## C5N4 (R3c)
rev-vdW-DF2 results
unit cell volume (hexagonal axes, Z = 6): 756.5 Å³

## trigonal BaO6Sb2 (P-31m, No. 162)
DFT (LDA) results
unit cell volume: 140.8 Å³
number of atoms in the cell: 9